First-principles data

* rhombohedral Al4C3(11-20) surface (space group No. 166): band alignment in G0W0 (on r2SCAN's bands) E_vac − E_VBM at the G0W0 level 5.57 eV, surface G0W0 electron affinity 3.16 eV
* Ba2SmInSe5(100) surface (space group No. 36), against: water: band alignment in G0W0 (on r2SCAN's bands) (remark: 4f levels left out) E_vac − E_VBM at the G0W0 level 5.97 eV, surface G0W0 electron affinity 3.54 eV, CBM energy above the H⁺/H₂ redox level at pH 7 (G₀W₀) 0.48 eV, G0W0 driving force for oxygen evolution at pH 7 0.72 eV, lesser of the hydrogen and oxygen evolution margins in neutral water from single-shot GW 0.48 eV